At the r²SCAN level, monoclinic Mn₃Rh₄Pd₂Ga₂Ge (P2₁/m, monoclinic) shows a magnetic moment of 13.3 μB/formula unit. At the r2SCAN+rVV10 level, SiTe (C2/m) shows a total magnetic moment of 0.00 μB per formula unit. At the r²SCAN level, tetragonal VAu₈ (I4/mmm, tetragonal) shows a magnetic moment of 0.00 μB per formula unit. According to GGA-PBEsol, trigonal thallium nitrite (P3₁21, trigonal) has a magnetic moment of 0.00 μB/formula unit. At the GGA-PBE level, hexagonal Mg₃CoZn₉Si₅ (P-62m, hexagonal) shows a net magnetic moment of 0.00 μB per formula unit. At the r²SCAN level, tetragonal Ca₂BN₂ (I4/mmm, tetragonal) shows a magnetic moment of 0.8 μB/formula unit. According to GGA-PBE, rhombohedral CoFe (R-3m, rhombohedral) has a total magnetic moment per formula unit of 4.03 μ_B. According to r²SCAN, orthorhombic YPdGa (Pnma, orthorhombic) has a total magnetic moment of 0.00 μB per formula unit. At the r2SCAN+U level, trigonal RbAg₂FeV₂O₈ (P-3, trigonal) shows a net moment per formula unit of 0.00 μB. According to r2SCAN+rVV10, tetragonal Li₂CdZnBi₂ (P-4m2, tetragonal) has a magnetic moment of 0.00 μB per formula unit. According to r²SCAN, Ruddlesden–Popper potassium tetrafluoronickelate(II) (remark: not the ground state) has a total spin moment per formula unit of 2.00 μB. At the HSE level, cubic beryllium diboride (F-43m, cubic) shows a total spin moment per formula unit of 0.00 μB. According to r2SCAN+rVV10, ScSbN (I4/mmm) has a total spin moment of 0.00 μB per formula unit. According to r²SCAN, L12 FeNi3 (Pm-3m) has a magnetic moment of 5.27 μB/formula unit. At the r2SCAN+U level, orthorhombic CoVO₄ (Imma, orthorhombic) shows a total magnetic moment of 0.00 μB per formula unit. According to r²SCAN, hexagonal La₃TaSb₂As₃ (P6₃/mcm, hexagonal) has a total magnetic moment of 0.00 μB per formula unit. At the r²SCAN level, monoclinic NaTlFe₂S₄ (C2, monoclinic) (remark: doubtful: it relaxed to a cell whose proportions differ from the given one's by over 8%) shows a magnetic moment per formula unit of 0.00 μB. According to HSE, tetragonal VCo (P4/nmm, tetragonal) (remark: doubtful; another spin order may be lower) has a net moment of 1.11 μB/formula unit. According to r2SCAN+rVV10, Bi7Se11 (P3m1) has a total magnetic moment of 0.00 μB/formula unit. According to HSE06+D3, TlCu2O2 (Imma) has a magnetic moment of 1.0 μB/formula unit. At the r2SCAN+rVV10 level, rhombohedral Na₂CuInBr₆ (R3, rhombohedral) shows a total magnetic moment of 0.00 μB per formula unit. According to r2SCAN+rVV10, CsSrPSeS3 (Pnma) has a total magnetic moment per formula unit of 0.00 μB. According to r2SCAN+rVV10, ZrSbSe (C2/m) has a total magnetic moment of 0.00 μB per formula unit. At the LDA level, MoPtCo6 (P4/mmm) (remark: another spin order may be lower) shows a net moment per formula unit of 5.03 μB.